Computed values

Q: What does DFT (r2SCAN) give for AlPt6Ca2B (R-3m)?
A: The bulk modulus B0 is 147 GPa.

Task: estimate the DFT (r2SCAN) result for MgYGe (I4/mmm).
Answer: average partial charge on yttrium by Bader partitioning 1.58 e and average partial charge on germanium by Bader partitioning -2.61 e